Q: What does r²SCAN give for scandium tin oxide (Sc2SnO5) (C2/c)?
A: The unit-cell volume is 842.9 Å³ and the number of formula units Z is 8.

Task: estimate the r2SCAN+SOC result for the Au-In compound Au5In (P-6m2).
Answer: unit cell volume 109.1 Å³ and number of atoms in the cell 6

Task: estimate the r²SCAN result for hexagonal CW (P-6m2).
Answer: cell volume 20.83 Å³ and number of atoms in the cell 2

Q: What does r²SCAN give for yttrium hafnium copper silicide (Y5HfCu6Si6) (P-31m)?
A: The unit-cell volume is 324.4 Å³, the number of atoms in the cell is 18 and the volume per atom is 18.02 Å³.